Calculated properties

Experimentally, Sn2P2Se6 (P21/c) has a band gap of 1.73 eV (single crystal). With r2SCAN0, we obtain for Sn2P2Se6 in P21/c (based on the r²SCAN-rVV10 crystal structure) a calculated E_gap of 2.5 eV.
Calculations on Sn2Ca2AsP3 in C2 with DFT-HSE06 yield a calculated E_gap of 1.8 eV.
With DFT-r2SCAN, we obtain for InMg2BiO6 in R3 (300 K) a lattice thermal conductivity of 11 W/mK, a lattice thermal conductivity without isotope scattering of 11 W/mK, a phonon thermal conductivity κph in grains of size 100 nm of 5.6 W/mK, a lattice component of thermal diffusivity of 4.0 mm²/s, a volumetric heat capacity at constant volume of 2.72 MJ/(m³ K) and an anharmonic phonon linewidth as a percentage of phonon frequency (weighted by heat capacity) of 1.3.
Calculations on SnInYSrO6 in R3 with DFT-PBEsol yield a bulk modulus B0 of 137 GPa.
With r2SCAN+U, we obtain for WLa2LiO6 in P21/c an average spin moment ms per W site including the moments it induces of 1 μ_B.
With DFT-r2SCAN, we obtain for CdNiCs2H6 in Fm-3m a distance to the convex hull of 78 meV per atom, a cohesive energy of 2.27 eV/atom and a mass per unit volume of 4.24 g/cm^3.
With DFT-r2SCAN, we obtain for SrCdAl3 in I4mm a calculated E_gap of 0.0 eV.
With r2SCAN+SOC, we obtain for LiRbBr2 in Immm an average electron effective mass of 0.39 m_0.